DFT results

crystal & space group & theory & remark & result \\
\hline
Na$_6$O$_2$(O$_2$) & P-1 & r2SCAN+rVV10 & - & conventional cell volume (10 atoms) 135.1 Å³ \\
Sn$_2$Si$_9$Ge & Fmm2 & DFT (r2SCAN) & - & cell volume V (48 atoms) 1138 Å³ \\
CaTaN$_2$ & R-3m & DFT (r2SCAN) & - & volume of the conventional unit cell (hexagonal axes, 12 atoms) 144.1 Å³ \\
Ru2IrO6 & P-3m1 & SevenNet-l3i5 (machine-learned potential) & - & unit cell volume 86.81 Å³; number of atoms in the cell 9 \\
K$_2$CN$_2$ & C2/m & hybrid DFT (HSE06) & - & volume of the unit cell (Z = 2) 182.8 Å³ \\
TiVS$_4$ & P-3m1 & r2SCAN+D3(BJ)-ATM & - & conventional cell volume (6 atoms) 110.5 Å³ \\
NiPtP & P2$_1$/m & DFT (r2SCAN) & - & volume of the unit cell (Z = 2) 81.30 Å³ \\
TiSnO$_4$ & P-42$_1$m & DFT (r2SCAN) & - & cell volume (12 atoms) 135.1 Å³ \\
ZrNb$_2$Al$_2$ & P4/mbm & r2SCAN+SOC & - & cell volume V (Z = 2) 181.0 Å³ \\
RuNiGe$_4$ & R-3m & DFT (PBEsol) & - & unit-cell volume (hexagonal axes) 286.3 Å³; number of atoms in the cell 18 \\
LiPd$_2$Sn & Fm-3m & BLYP & - & unit cell volume 275.5 Å³; number of atoms in the cell 16; volume per atom 17.22 Å³ \\
InFeMn$_2$N & P4/mmm & DFT (r2SCAN) & - & unit cell volume (Z = 1) 65.10 Å³; volume per atom 13.02 Å³ \\
chalcopyrite-type ZnSnSb$_2$ & - & DFT (PBEsol) & - & volume of the conventional unit cell (16 atoms) 496.5 Å³; volume per atom 31.03 Å³ \\
Zr5C & R-3m & SG4 & - & unit cell volume (hexagonal axes) 355.9 Å³; number of formula units Z 3 \\
Ba$_4$SiGe & R-3m & DFT (PBEsol) & - & unit cell volume (hexagonal axes) 723.2 Å³; number of atoms in the cell 18 \\
La$_2$CN$_2$O$_2$ & P-3m1 & DFT (r2SCAN) & - & cell volume (Z = 1) 116.4 Å³ \\
SrCrF$_4$ & I4/mcm & r2SCAN+U & - & volume of the conventional unit cell 351.8 Å³; number of formula units Z 4; volume per atom 14.66 Å³ \\
Pb$_3$HfNb$_2$O$_9$ & Cmmm & SevenNet-0 (machine-learned potential) & - & volume of the conventional unit cell (30 atoms) 421.5 Å³ \\
CuAu-ordered AlGaN2 & P-4m2 & DFT-LDA & - & unit-cell volume 42.73 Å³; number of formula units Z 1 \\
PbHfO3 & I4/m & DFT (r2SCAN) & - & volume of the unit cell (Z = 8) 681.2 Å³; volume per atom 17.03 Å³ \\
Li$_2$Hg$_2$Sn$_2$Sb$_3$As & Fmm2 & DFT (PBE) & - & conventional cell volume 1174 Å³; number of atoms in the cell 40; volume per atom 29.35 Å³ \\
CdZnSe$_2$ & P3m1 & PBE+D3 & - & unit cell volume 103.3 Å³; number of formula units Z 1 \\
BaSrAu$_2$S$_2$F$_2$ & P4mm & vdW-DF2 & - & volume of the unit cell 175.1 Å³; number of atoms in the cell 8; volume per atom 21.89 Å³ \\
CaVO$_3$ & C2/c & r2SCAN+U & - & unit cell volume 215.2 Å³; number of formula units Z 4 \\
Au$_2$CuAlTe$_4$ & Aem2 & DFT (PBEsol) & - & volume of the conventional unit cell 903.6 Å³; number of formula units Z 4 \\
Np$_2$H$_4$S & R-3m & DFT (r2SCAN) & - & cell volume V (hexagonal axes, 21 atoms) 270.7 Å³ \\
Ta$_2$Mo & P4/mmm & DFT (PBEsol) & - & volume of the conventional unit cell (6 atoms) 100.6 Å³ \\
Pb$_2$CuO$_2$BrCl & Cm & r2SCAN+rVV10 & - & volume of the unit cell (Z = 2) 281.0 Å³ \\
RhCo & P-3m1 & DFT (r2SCAN) & doubtful & unit cell volume (6 atoms) 75.12 Å³; volume per atom 12.52 Å³ \\
Al$_2$PSb & P3m1 & WC & - & cell volume V 99.59 Å³; number of atoms in the cell 4; volume per atom 24.90 Å³ \\
SrLiSF & P4/nmm & DFT (r2SCAN) & - & unit-cell volume (Z = 2) 140.0 Å³ \\
YZr$_2$Pt$_3$ & P4/mmm & DFT (r2SCAN) & - & cell volume V 118.7 Å³; number of atoms in the cell 6; volume per atom 19.78 Å³ \\